r2SCAN predicts that cubic NaBa4Re3O12 (No. 229) has a ηQ(Re) of 0.00, a magnitude of the Re quadrupole coupling constant of 1332 MHz and a highest Re NQR frequency of 400 MHz. r2SCAN predicts that CrPt6Zn (P4/mmm) has a ηQ(Cr) of 0.00, an electric field gradient (EFG) Vzz at zinc nuclei of 0.37 ×10²¹ V/m² and a ηQ(Zn) of 0.00.